DFT results

GdRuAsO (P4/nmm)
functional: r2SCAN
energy above the convex hull: 0.0 meV atom⁻¹
cohesive energy of the solid: 6.03 eV atom⁻¹
D(EF): 0.23 per eV per atom
unenhanced Sommerfeld coefficient γ: 2.16 mJ/(mol K²)
theoretical density: 8.69 g/cm^3